B2 YIr in Pm-3m by PET-OMAD-S (machine-learned potential) => shear modulus (VRH average) 27.65 GPa, polycrystalline Young's modulus (Hill) 77.62 GPa, elastic modulus C$_{11}$ 144.7 GPa, elastic modulus C$_{12}$ 128.8 GPa, elastic modulus C$_{44}$ 59.21 GPa, Poisson's ratio ν$_H$ in the Hill approximation 0.404
BaGe2P2 in P42mc by r2SCAN meta-GGA => highest principal lattice thermal conductivity (LTC) at 300 K from an r2SCAN phonon BTE calculation 2.21 W m-1 K-1, thermal-conductivity-weighted median phonon mean free path at 300 K from r2SCAN BTE calculations 67.2 nm, r2SCAN-BTE orientationally averaged lattice thermal conductivity at 300 K in the isotopically pure limit 2.23 W m-1 K-1, Γ$_{4ph}$/Γ$_{total}$ of heat-carrying phonons at 300 K (r2SCAN, BTE) 9 %